Simulation summary

When Ag$_2$In$_2$GeS$_6$ in Cc, #9 is calculated with r2SCAN, the elastic modulus c$_{11}$ is 67.1 GPa, the elastic modulus c$_{12}$ is 28.9 GPa, the elastic modulus c$_{13}$ is 20.4 GPa, the elastic modulus c$_{22}$ is 52.4 GPa, the elastic modulus c$_{23}$ is 25.7 GPa and the elastic modulus c$_{33}$ is 62.5 GPa.
We ran HSE06 on Sr on Hf's site next to Ti on Hf's site in HfZrO4 in Pc (an ordered alloy) (remark: the host may rearrange around Sr_Hf–Ti_Hf(0)) and found that its association energy (neutral pair from neutral constituents, energy released on pairing) is 0.72 eV.
When Sc$_2$TaN$_3$ in Pnma, #62 is calculated with r2SCAN, the bulk resistivity times mean free path along the axis where the product is largest is 19.8 ×10⁻¹⁶ Ω m².
When Co$_2$AlGe in P4/mmm, #123 is calculated with r2SCAN with spin–orbit coupling, the orbital contribution to the Co magnetic moment with spins oriented along the a axis is 0.020 μB.
When He at an interstitial site (He$_\text{i}$) in SrLaN$_3$ in Cmcm, #63 is calculated with r2SCAN, the binding energy (BE) of one additional He atom is -0.85 eV, the volume change on inserting one He atom is 20.2 Å3 and the ΔM$_{tot}$ of the cell on adding one He atom is 0.00 μB.
When melt-quenched amorphous Sb$_{0.48}$Te$_{0.52}$ is calculated with r2SCAN+rVV10 (remark: a learned potential made the glass), the density is 5.86 g/cm3.
When europium(II) tungstate in I4$_1$/a, #88 is calculated with PBE, the unit cell dimension a is 5.426 Å and the cell length c is 11.894 Å. In the lab, it shows a = 5.411, c = 11.936 Å (scheelite type).
When C$_{10}$H$_{10}$N$_4$O$_2$S$_2$ in P-1, #2 is calculated with r2SCAN+rVV10, the energy above the convex hull is 277 meV per atom, the cohesive energy is 4.79 eV per atom and the density is 1.59 g/cm3.
We ran r2SCAN on TlAsF4 in C2 and found that its mean Tl Bader volume is 31.1 Å3, its mean As Bader volume is 15.7 Å3 and its mean F Bader volume is 15.7 Å3.
We ran r2SCAN+rVV10 on a Nb (111) [Im-3m]/InSe (0001) [P6$_3$/mmc] stack (remark: this method failed a lab check: work of separation) and found that its work of separation W$_{sep}$ is 2.39 J m-2.
We ran r2SCAN with spin–orbit coupling on electron transport in Na$_2$Mg(SeO$_4$)$_2$·2H$_2$O in P-1, #2 and found that its maximum power factor divided by relaxation time at 300 K is 3.0 ×10¹⁰ W/(m K² s), its maximum power factor divided by relaxation time at 600 K is 8.3 ×10¹⁰ W/(m K² s) and its maximum power factor divided by relaxation time at 900 K is 15 ×10¹⁰ W/(m K² s).
When the 193Ir Mössbauer spectrum of Mg6IrPd5 in Cmmm is calculated with r2SCAN, the Ir IS vs. Ir metal is -0.14 mm/s.
When CsReCl$_4$ in Ama2, #40 is calculated with r2SCAN+rVV10, the electron effective mass along the c axis is 21 m0 and the electron effective mass along the a axis is 28 m0.
When V$_2$Ni$_9$Pd in P4/mmm, #123 is calculated with r2SCAN, the calculated bandgap is 0.0 eV.
When Mo$_7$Re$_4$RuAl$_2$ in P4/mmm, #123 (spin-orbit: if heavy) is calculated with the Boltzmann equation for a metal (r2SCAN, scaled by Ziman's formula, with PBEsol's spin-orbit correction), the Ziman resistivity ρ$_e$-ph at T = 77 K (r²SCAN plus SOC correction, if any) is 4.76 μΩ-cm.
When Ba$_3$BeN$_2$O in P4/mmm, #123 is calculated with TPSS (remark: doubtful), the m$_h$* (harmonic average over directions) is 0.881 m0.
When (C$_4$N$_4$S$_4$Cl$_2$)(PF$_6$) in C2/c, #15 is calculated with r2SCAN+rVV10 shifted to the HSE06 gap, the long-wavelength refractive index is 2.11, the electronic part of the relative permittivity (ε$_{el}$) is 4.45, the index of refraction at 589 nm is 2.59 and the Δn (long-wavelength limit) is 1.071.
When a Rh (110) [Fm-3m]/Zr$_3$Ge (100) [P4$_2$/n] stack is calculated with r2SCAN+rVV10, the work of separation W$_{sep}$ is 5.46 J m-2, the d$_{min}$ (film–substrate) is 2.45 Å and the work function difference (Rh minus Zr$_3$Ge) is 0.685 eV.
We ran r2SCAN+rVV10 on CrBO$_4$ in I-4, #82 and found that its formation energy is -2.0 eV per atom.
We ran r2SCAN on La$_3$Pt$_2$Sn$_7$ in Cmmm, #65 and found that its width of the hyperbolic region is 0.00 eV and its interband ε$_2$ averaged over 800–2500 nm is 37.
We ran r2SCAN on La3ScS6 in Pnnm and found that its r.m.s. amplitude of vibration of lanthanum parallel to the a axis at 298 K is 0.087 Å, its root-mean-square displacement of lanthanum atoms along b at 298 K is 0.088 Å, its rms displacement of La along c at 298 K is 0.074 Å, its r.m.s. amplitude of vibration of scandium parallel to the a axis at 298 K is 0.083 Å, its root-mean-square displacement of scandium atoms along b at 298 K is 0.090 Å and its rms displacement of Sc along c at 298 K is 0.097 Å.
We ran HSE06 on PbCd2F6 in C2/m and found that its calculated E$_g$^dir is 5.60 eV, its calculated SOC-corrected band gap is 4.43 eV and its calculated lowest direct bandgap including spin-orbit interaction is 5.50 eV.
When Ti$_2$NbTe in P4/mmm, #123 is calculated with r2SCAN, the imaginary part of the interband dielectric function at 0.5 eV is 34, the imaginary part of the interband dielectric function at 0.75 eV is 41, the imaginary part of the interband dielectric function at 1 eV is 42, the imaginary part of the interband dielectric function at 1.25 eV is 41, the imaginary part of the interband dielectric function at 1.5 eV is 31 and the imaginary part of the interband dielectric function at 2 eV is 19.
When NaBeBi in P6$_3$/mmc, #194 is calculated with LDA, the electron effective mass is 0.38 m0.